We ran DFT (PBEsol) on EuPbTi₂O₆ (space group P4/mmm) and found that its unit cell volume is 118.6 Å³, its number of atoms in the cell is 10 and its volume per atom is 11.86 Å³.